Simulation summary

| Formula | Space group | Theory | Result |
|---|---|---|---|
| NbRh2Zn | Pmmn, No. 59 | DFT-r2SCAN | zz component of the Zn electric-field-gradient tensor in its principal axis system -1.45 ×10²¹ V/m²; EFG asymmetry parameter η at the Zn site 0.43; magnitude of the Zn quadrupole coupling constant 4.27 MHz; max. NQR freq. (Zn) 1.24 MHz |
| Ca2Al2O5 | Fmmm, No. 69 | DFT-r2SCAN | zz component of the Ca electric-field-gradient tensor in its principal axis system -2.41 ×10²¹ V/m²; EFG asymmetry parameter η at the Ca site 0.38; magnitude of the Ca quadrupole coupling constant 2.38 MHz; max. NQR freq. (Ca) 0.503 MHz |
| La2Ga3Ge | Pmm2, No. 25 | DFT-r2SCAN | zz component of the Ge electric-field-gradient tensor in its principal axis system -6.43 ×10²¹ V/m²; EFG asymmetry parameter η at the Ge site 0.23; magnitude of the Ge quadrupole coupling constant 30.5 MHz; max. NQR freq. (Ge) 5.05 MHz |
| Sc4SeS4 | C2/m, No. 12 | DFT-r2SCAN | zz component of the Se electric-field-gradient tensor in its principal axis system 1.72 ×10²¹ V/m²; EFG asymmetry parameter η at the Se site 0.42 |
| Mg3Rh3Bi | R-3m, No. 166 | DFT-r2SCAN | zz component of the Bi electric-field-gradient tensor in its principal axis system 15.6 ×10²¹ V/m²; EFG asymmetry parameter η at the Bi site 0.00; magnitude of the Bi quadrupole coupling constant 159 MHz; max. NQR freq. (Bi) 26.5 MHz |
| Zr5MnZn4 | P4/mmm, No. 123 | DFT-r2SCAN | zz component of the Mn electric-field-gradient tensor in its principal axis system -1.38 ×10²¹ V/m²; EFG asymmetry parameter η at the Mn site 0.00; magnitude of the Mn quadrupole coupling constant 11.0 MHz; max. NQR freq. (Mn) 3.31 MHz |
| KNaPaTe3 | P21/m | r2SCAN+rVV10 | zz component of the K electric-field-gradient tensor in its principal axis system -0.89 ×10²¹ V/m²; EFG asymmetry parameter η at the K site 0.52; magnitude of the K quadrupole coupling constant 1.29 MHz; max. NQR freq. (K) 0.676 MHz; zz component of the Na electric-field-gradient tensor in its principal axis system -0.086 ×10²¹ V/m²; EFG asymmetry parameter η at the Na site 0.73 |
| TaAgAl2 | P4/mmm, No. 123 | DFT-r2SCAN | zz component of the Ta electric-field-gradient tensor in its principal axis system -0.74 ×10²¹ V/m²; EFG asymmetry parameter η at the Ta site 0.00; magnitude of the Ta quadrupole coupling constant 57.1 MHz; max. NQR freq. (Ta) 12.2 MHz; zz component of the Ag electric-field-gradient tensor in its principal axis system 10.9 ×10²¹ V/m²; EFG asymmetry parameter η at the Ag site 0.00 |
| Na2Ce2USe6 | C2/m, No. 12 | r2SCAN+rVV10 | zz component of the Na electric-field-gradient tensor in its principal axis system -0.15 ×10²¹ V/m²; EFG asymmetry parameter η at the Na site 0.31; magnitude of the Na quadrupole coupling constant 0.378 MHz; max. NQR freq. (Na) 0.192 MHz |
| Sc3RhS6 | R-3, No. 148 | DFT-r2SCAN | zz component of the Rh electric-field-gradient tensor in its principal axis system 0.51 ×10²¹ V/m²; EFG asymmetry parameter η at the Rh site 0.00; zz component of the S electric-field-gradient tensor in its principal axis system 9.84 ×10²¹ V/m²; EFG asymmetry parameter η at the S site 0.23; magnitude of the S quadrupole coupling constant 16.5 MHz; max. NQR freq. (S) 8.33 MHz |
| RbLaBe2F8 | R-3 | DFT-r2SCAN | zz component of the Rb electric-field-gradient tensor in its principal axis system 3.04 ×10²¹ V/m²; EFG asymmetry parameter η at the Rb site 0.00; magnitude of the Rb quadrupole coupling constant 9.80 MHz; max. NQR freq. (Rb) 4.90 MHz; zz component of the La electric-field-gradient tensor in its principal axis system -0.29 ×10²¹ V/m²; EFG asymmetry parameter η at the La site 0.00 |
| C32H22Cd2N6O14 | P-1, No. 2 | r2SCAN+rVV10 | zz component of the Cd electric-field-gradient tensor in its principal axis system -4.57 ×10²¹ V/m²; EFG asymmetry parameter η at the Cd site 0.73 |
| Nb2O(PO4)2 | Cmce, No. 64 | DFT-r2SCAN | zz component of the Nb electric-field-gradient tensor in its principal axis system -19.1 ×10²¹ V/m²; EFG asymmetry parameter η at the Nb site 0.13; magnitude of the Nb quadrupole coupling constant 148 MHz; max. NQR freq. (Nb) 24.5 MHz; zz component of the P electric-field-gradient tensor in its principal axis system 3.13 ×10²¹ V/m²; EFG asymmetry parameter η at the P site 0.91 |
| C26H20B2Cl2N4O4 | P-1, No. 2 | r2SCAN+rVV10 | zz component of the B electric-field-gradient tensor in its principal axis system 3.02 ×10²¹ V/m²; EFG asymmetry parameter η at the B site 0.39; magnitude of the B quadrupole coupling constant 2.96 MHz; max. NQR freq. (B) 1.52 MHz; zz component of the Cl electric-field-gradient tensor in its principal axis system 33.6 ×10²¹ V/m²; EFG asymmetry parameter η at the Cl site 0.13 |
| NaLiNi2F6 | R3, No. 146 | r2SCAN+U | zz component of the Na electric-field-gradient tensor in its principal axis system 1.07 ×10²¹ V/m²; EFG asymmetry parameter η at the Na site 0.00; magnitude of the Na quadrupole coupling constant 2.70 MHz; max. NQR freq. (Na) 1.35 MHz; zz component of the Li electric-field-gradient tensor in its principal axis system 0.059 ×10²¹ V/m²; EFG asymmetry parameter η at the Li site 0.00 |
| Ti2VMn5B2 | P4/mbm, No. 127 | DFT-r2SCAN | zz component of the Ti electric-field-gradient tensor in its principal axis system -1.43 ×10²¹ V/m²; EFG asymmetry parameter η at the Ti site 0.85; magnitude of the Ti quadrupole coupling constant 8.55 MHz; max. NQR freq. (Ti) 1.69 MHz; zz component of the V electric-field-gradient tensor in its principal axis system -2.01 ×10²¹ V/m²; EFG asymmetry parameter η at the V site 0.00 |
| Ba2ZrTe4 | P21/m, No. 11 | r2SCAN+rVV10 | zz component of the Zr electric-field-gradient tensor in its principal axis system 3.98 ×10²¹ V/m²; EFG asymmetry parameter η at the Zr site 0.19; magnitude of the Zr quadrupole coupling constant 16.9 MHz; max. NQR freq. (Zr) 5.04 MHz |
| Mn(BH4)2 | P-4n2 | DFT-r2SCAN | zz component of the Mn electric-field-gradient tensor in its principal axis system -0.70 ×10²¹ V/m²; EFG asymmetry parameter η at the Mn site 0.00; magnitude of the Mn quadrupole coupling constant 5.59 MHz; max. NQR freq. (Mn) 1.68 MHz; zz component of the B electric-field-gradient tensor in its principal axis system 0.41 ×10²¹ V/m²; EFG asymmetry parameter η at the B site 0.05 |
| VNiPt2 | Pmmn, No. 59 | DFT-r2SCAN | zz component of the V electric-field-gradient tensor in its principal axis system 1.86 ×10²¹ V/m²; EFG asymmetry parameter η at the V site 0.04; magnitude of the V quadrupole coupling constant 2.34 MHz; max. NQR freq. (V) 0.501 MHz; zz component of the Ni electric-field-gradient tensor in its principal axis system 2.61 ×10²¹ V/m²; EFG asymmetry parameter η at the Ni site 0.62 |
| MnPSe3 | C2/m, No. 12 | r2SCAN+rVV10 | zz component of the Mn electric-field-gradient tensor in its principal axis system -1.13 ×10²¹ V/m²; EFG asymmetry parameter η at the Mn site 0.06; magnitude of the Mn quadrupole coupling constant 9.01 MHz; max. NQR freq. (Mn) 2.70 MHz; zz component of the P electric-field-gradient tensor in its principal axis system -0.35 ×10²¹ V/m²; EFG asymmetry parameter η at the P site 0.07 |
| TlGaP4O12 | C2/m | DFT-r2SCAN | zz component of the Tl electric-field-gradient tensor in its principal axis system 5.02 ×10²¹ V/m²; EFG asymmetry parameter η at the Tl site 0.70; zz component of the Ga electric-field-gradient tensor in its principal axis system -3.00 ×10²¹ V/m²; EFG asymmetry parameter η at the Ga site 0.64; magnitude of the Ga quadrupole coupling constant 12.4 MHz; max. NQR freq. (Ga) 6.61 MHz |
| Fe3O2(BO3) | P2/m | r2SCAN+U | zz component of the B electric-field-gradient tensor in its principal axis system 2.65 ×10²¹ V/m²; EFG asymmetry parameter η at the B site 0.04; magnitude of the B quadrupole coupling constant 2.60 MHz; max. NQR freq. (B) 1.30 MHz |
| Li2VTeO6 | Pnn2, No. 34 | DFT-r2SCAN | zz component of the V electric-field-gradient tensor in its principal axis system 10.2 ×10²¹ V/m²; EFG asymmetry parameter η at the V site 0.12; magnitude of the V quadrupole coupling constant 12.8 MHz; max. NQR freq. (V) 2.75 MHz; zz component of the Te electric-field-gradient tensor in its principal axis system -4.18 ×10²¹ V/m²; EFG asymmetry parameter η at the Te site 0.23 |
| Sr3ScSn2O9 | P-3m1, No. 164 | DFT-r2SCAN | zz component of the Sc electric-field-gradient tensor in its principal axis system -0.07 ×10²¹ V/m²; EFG asymmetry parameter η at the Sc site 0.00; magnitude of the Sc quadrupole coupling constant 0.348 MHz; max. NQR freq. (Sc) 0.075 MHz; zz component of the Sn electric-field-gradient tensor in its principal axis system 0.48 ×10²¹ V/m²; EFG asymmetry parameter η at the Sn site 0.00 |